Simulation summary

rock-salt InTe (100) on top of A15 Cr3Si (100) | r2SCAN+rVV10 | work of separation W_sep: 2.61 J m-2 | closest atomic contact across the interface: 2.65 Å | contact potential difference Φ(InTe) − Φ(Cr3Si): 0.47 eV
C12H12BrP (space group C2/m) | r2SCAN+SOC | spin splitting ΔE_VB: 0.00 meV | valence-band linear Rashba/Dresselhaus spin-splitting coefficient: 0.00 eV Å | SOC-induced conduction-band spin splitting: 0.00 meV | spin-splitting strength α in the conduction band: 0.00 eV Å
MgNiSnO4 (space group Imma) | r2SCAN+U | F_vib(50 K): 69 meV per atom | F_vib(100 K): 68 meV per atom | F_vib(200 K): 61 meV per atom | F_vib(298 K): 47 meV per atom | F_vib(600 K): -31 meV per atom | F_vib(1000 K): -190 meV per atom
GdRhPt (space group Imma) | DFT (r2SCAN) | reflectance at 450 nm: 59 % | reflectance at 550 nm: 60 % | reflectance at 633 nm: 62 % | reflectance at 650 nm: 62 %